Task: estimate the r²SCAN result for tetragonal K2ReF6 in P4_2/mnm.
Answer: E_hull 31 meV atom⁻¹, cohesive energy Ec 4.36 eV per atom, crystallographic density Dx 3.71 g/cm^3 and formation energy E_f calculated with spin–orbit coupling (SOC) -2.736 eV per atom

Q: What does HSE give for Ta2AuNiCu2In2 in P-4m2?
A: The wavenumber of the lowest-lying optical phonon at the Brillouin zone centre (negative if imaginary) is 51.61 1/cm.

Q: What does r2SCAN+U+rVV10 give for triclinic MgCo5MnO12 in P1?
A: The net magnetization is 0.11 μ_B/atom.

Task: estimate the r²SCAN result for La3Ni2PdSn3 in P-62m.
Answer: absorptive part ε2 of the interband dielectric function averaged from 800 to 2500 nm 30

Q: What does r²SCAN give for monoclinic Ba3PdAu in C2/m?
A: The imaginary part of the interband dielectric function at 0.5 eV is 41, the imaginary part of the interband dielectric function at 0.75 eV is 40, the imaginary part of the interband dielectric function at 1 eV is 26, the imaginary part of the interband dielectric function at 1.25 eV is 18, the imaginary part of the interband dielectric function at 1.5 eV is 10 and the imaginary part of the interband dielectric function at 2 eV is 7.9.

Q: What does r²SCAN give for hexagonal BaAg4In6 in P-6m2?
A: The mean atomic volume is 23.9 Å³/atom.

Q: What does r²SCAN give for trigonal Mg2SiO4 in P-3m1 (for T = 300 K)?
A: The median phonon group velocity (heat-carrying modes, minimum-κ direction) is 2.5 km s⁻¹ and the κ-weighted median phonon lifetime for transport along the least conductive direction is 3.5 ps.

Task: estimate the GGA-PBEsol result for monoclinic Ca2BiNbO6 in C2/m.
Answer: mean atomic volume 13.8 Å³/atom